Computed values

compound  symmetry  case  theory  electron effective mass [m₀]
monoclinic C₃₂H₂₂CuF₂N₆S₄  No. 12  -  r2SCAN+rVV10  39.00
EuReH9  P63/mmc  -  r2SCAN meta-GGA  1.20
LiRb2TeF  P4/mmm  -  DFT-LDA  0.28
monoclinic ordered LiInTe₁.₅Se₀.₅  No. 5  -  r2SCAN+rVV10  0.26
rhombohedral ordered NaIn₀.₇₅Ga₀.₂₅S₂  No. 166  -  r2SCAN meta-GGA  0.41
monoclinic TlIn₅Br₆  No. 12  -  r2SCAN+rVV10  0.29
orthorhombic Ca₂GeO₄  No. 70  -  r2SCAN meta-GGA  0.44
kolbeckite (ScPO₄·2H₂O)  -  -  r2SCAN meta-GGA  8.90
NaAcW2O8  I-4  -  r2SCAN meta-GGA  2.50
IrSeI  C2/m  -  r2SCAN+rVV10  0.47
triclinic (H₃O)PF₆  No. 2  -  r2SCAN+rVV10  0.59
GeNb2O6  R3  -  r2SCAN meta-GGA  5.00
orthorhombic K₃AuH₄  No. 59  -  r2SCAN meta-GGA  0.55
triclinic C₁₅H₁₄O₂S  No. 2  -  r2SCAN+rVV10  6.60
triclinic C₄H₅NO₄Se  No. 2  with the lattice vectors of C₄H₅NO₄S  HSE06+D3(BJ)  1.94
orthorhombic K₅TiCl₈  No. 65  -  r2SCAN+U+rVV10  27.00